Task: estimate the r²SCAN result for tetragonal Sc4MgRh3 [P4/mmm, No. 123].
Answer: colour CIELAB (L*) 67, colour CIELAB (a*) 8, colour CIELAB (b*) -2 and colour CIELAB (C*) 8

Task: estimate the r²SCAN result for orthorhombic MgSn2O2(PO4)2 [Fdd2, No. 43].
Answer: mean Bader basin volume (Mg) 5.4 Å³, mean Bader basin volume (Sn) 10.1 Å³, mean Bader basin volume (P) 2.8 Å³ and mean Bader basin volume (O) 15.2 Å³